DFT results

We ran r²SCAN, harmonic, at constant volume on Ti8C2N3 in R-3m, rhombohedral (element: Ti) and found that its harmonic heat capacity CV at 298 K (r2SCAN) is 240 J/(mol K).
When Nb2AlB6 in P6/mmm, hexagonal is calculated with r²SCAN, harmonic, at constant volume, the harmonic heat capacity CV at 298 K (r2SCAN) is 142.2 J/(mol K).
We ran r²SCAN+rVV10, harmonic, at constant volume on AgSbTe in C2/m and found that its harmonic heat capacity CV at 298 K (r2SCAN) is 73.2 J/(mol K).
Measurements on Au (Fm-3m) find a heat capacity of 25.5 J/(mol K) (fcc, 273 to 373 K). When Au is calculated with r²SCAN, harmonic, at constant volume, the harmonic heat capacity CV at 298 K (r2SCAN) is 24.6 J/(mol K).
When C14 Nb2Co3Si is calculated with r²SCAN, harmonic, at constant volume, the harmonic heat capacity CV at 298 K (r2SCAN) is 135.6 J/(mol K).
We ran r²SCAN+rVV10, harmonic, at constant volume on Ag2CdGeTe3Se in Cm, monoclinic and found that its harmonic heat capacity CV at 298 K (r2SCAN) is 193.6 J/(mol K).
When elpasolite Cs2NaBiF6 in Fm-3m, cubic (element: F) is calculated with r²SCAN, harmonic, at constant volume, the harmonic heat capacity CV at 298 K (r2SCAN) is 233 J/(mol K).
When Sc2Ni3Ge5 in Cmc21, orthorhombic is calculated with r²SCAN, harmonic, at constant volume, the harmonic heat capacity CV at 298 K (r2SCAN) is 234 J/(mol K).
When Ba5Bi2O2 in P4/mmm, tetragonal is calculated with r²SCAN+rVV10, harmonic, at constant volume, the harmonic heat capacity CV at 298 K (r2SCAN) is 216.9 J/(mol K).
We ran r²SCAN, harmonic, at constant volume on TaW2B in Cmcm and found that its harmonic heat capacity CV at 298 K (r2SCAN) is 84.0 J/(mol K).
We ran r²SCAN, harmonic, at constant volume on NaBaAlWO6 in P4/nmm, tetragonal and found that its harmonic heat capacity CV at 298 K (r2SCAN) is 192 J/(mol K).
When NbPO5 in C2221, orthorhombic is calculated with r²SCAN, harmonic, at constant volume, the harmonic heat capacity CV at 298 K (r2SCAN) is 111.3 J/(mol K).
When FeB-type ZrSi is calculated with r²SCAN, harmonic, at constant volume, the harmonic heat capacity CV at 298 K (r2SCAN) is 43.6 J/(mol K).
We ran r²SCAN+rVV10, harmonic, at constant volume on CsCuO in Cmcm and found that its harmonic heat capacity CV at 298 K (r2SCAN) is 65.7 J/(mol K).
We ran r²SCAN, harmonic, at constant volume on BeAl2SiN4 in I-4, tetragonal and found that its harmonic heat capacity CV at 298 K (r2SCAN) is 110.4 J/(mol K).
As measured, MgMoO4 (C2/m) has a heat capacity of 26.57 cal/(mol K) (298 K). We ran r²SCAN, harmonic, at constant volume on MgMoO4 in P-1, triclinic and found that its harmonic heat capacity CV at 298 K (r2SCAN) is 108.0 J/(mol K).
We ran r²SCAN, harmonic, at constant volume on ordered Mg0.25Hg0.75Te in P-43m, cubic and found that its harmonic heat capacity CV at 298 K (r2SCAN) is 48.6 J/(mol K).
We ran r²SCAN, harmonic, at constant volume on HgBeS2 in I-42d, tetragonal and found that its harmonic heat capacity CV at 298 K (r2SCAN) is 84.4 J/(mol K).
When Ca2Ti3O8 in C2/m, monoclinic is calculated with r²SCAN, harmonic, at constant volume, the harmonic heat capacity CV at 298 K (r2SCAN) is 244 J/(mol K).
We ran r²SCAN, harmonic, at constant volume on K3Pb5ThF17 in P1, triclinic (element: F) and found that its harmonic heat capacity CV at 298 K (r2SCAN) is 601 J/(mol K).
We ran r²SCAN, harmonic, at constant volume on BaLaPd2 in Pmmn, orthorhombic and found that its harmonic heat capacity CV at 298 K (r2SCAN) is 98.4 J/(mol K).
We ran r²SCAN+rVV10, harmonic, at constant volume on Li16Ba3Te11 in R-3m and found that its harmonic heat capacity CV at 298 K (r2SCAN) is 687 J/(mol K).
When ordered Cd0.9375Zn0.0625O in Im-3m, cubic (element: Zn) is calculated with r²SCAN, harmonic, at constant volume, the harmonic heat capacity CV at 298 K (r2SCAN) is 44.2 J/(mol K).
We ran r²SCAN, harmonic, at constant volume on K2BeGeS4 in C2, monoclinic and found that its harmonic heat capacity CV at 298 K (r2SCAN) is 176.8 J/(mol K).